DFT results

crystal, space group, functional, result
N1 O1 Zr4, #15, r²SCAN, average Zr Bader charge 0.89 e; average O Bader charge -1.52 e; average N Bader charge -2.03 e
Al2 Ca2 Ga1, #12, r²SCAN, average Ca Bader charge 1.32 e; average Ga Bader charge -1.79 e; average Al Bader charge -0.42 e
F6 In1 Mn1 Tl1, #163, r²SCAN+U, average Tl Bader charge 0.93 e; average Mn Bader charge 1.65 e; average In Bader charge 2.18 e; average F Bader charge -0.79 e
Cr3 O13 P3 Sr1, #11, r²SCAN+U, average Sr Bader charge 1.70 e; average Cr Bader charge 1.96 e; average P Bader charge 3.89 e; average O Bader charge -1.48 e